| Crystal | Space group | Method | CIE 1976 lightness | CIE 1976 a* coordinate | Colour coordinate b* | C* |
|---|---|---|---|---|---|---|
| rhombohedral Au2InSr | R-3m | r²SCAN | 84 | -5 | 25 | 26 |
| wurtzite HgSe | P6_3mc | r²SCAN+rVV10 | 62 | 0.00 | -1 | 1 |